DFT results

PET-OMAD-S (machine-learned potential) gives Sc₅GaN₆ in P6̄m2, #187 a unit-cell volume (12 atoms) of 153.7 Å³ and a volume per atom of 12.80 Å³.
r2SCAN meta-GGA gives LiAg₂Cd in Fm3̄m, #225 a unit cell volume of 279.0 Å³ and a number of formula units Z of 4.
r2SCAN meta-GGA predicts that Ga₄AlPN₃Sb in Cm, #8 has a unit cell volume (20 atoms) of 308.4 Å³ and a volume per atom of 15.42 Å³.
PET-OMat-S (machine-learned potential) gives Ba2ZrSnO6 in P4/mmm a cell volume (10 atoms) of 149.5 Å³.
r²SCAN+rVV10 gives Ba9Ir2 in Im-3 a unit-cell volume of 3398 Å³, a number of atoms in the cell of 66 and a volume per atom of 51.48 Å³.
SevenNet-0+D3(BJ) (machine-learned potential) predicts that Ag2InAsS4 in I-4 has a cell volume (16 atoms) of 385.6 Å³.
GGA-PBEsol predicts that PtNiGe₂ in P2₁/m, #11 has a conventional cell volume (8 atoms) of 117.5 Å³ and a volume per atom of 14.69 Å³.
r2SCAN meta-GGA gives Zr₄TcOs₃ in Im3̄m, #229 a volume of the conventional unit cell (16 atoms) of 280.3 Å³ and a volume per atom of 17.52 Å³.
r²SCAN+rVV10 gives Al₄(P₂S₆)₃ in C2, #5 a cell volume (Z = 2) of 1147 Å³.
r2SCAN meta-GGA gives TaNbW2 in F-43m a unit cell volume of 268.7 Å³ and a number of formula units Z of 4.
r2SCAN meta-GGA gives Ta₄Ru in C2/m, #12 a volume of the conventional unit cell (Z = 2) of 169.4 Å³ and a volume per atom of 16.94 Å³.
DFT-LDA gives Hf₂Si in R3̄m, #166 a unit cell volume (hexagonal axes) of 178.3 Å³, a number of atoms in the cell of 9 and a volume per atom of 19.81 Å³.
r²SCAN+rVV10 predicts that Na₂PtBr₆ in R3̄, #148 has a conventional cell volume (hexagonal axes) of 741.7 Å³ and a number of atoms in the cell of 27.
GGA-PBEsol predicts that La3Cu2Zn4 in C2/m has a unit-cell volume of 374.9 Å³, a number of atoms in the cell of 18 and a volume per atom of 20.83 Å³.
GGA-PBEsol predicts that Mg₃Co₂Ga in P4/mmm, #123 has a cell volume (Z = 1) of 89.32 Å³.
DFT-LDA gives GeSi₄ in I4̄m2, #119 a unit cell volume of 399.2 Å³ and a number of atoms in the cell of 20.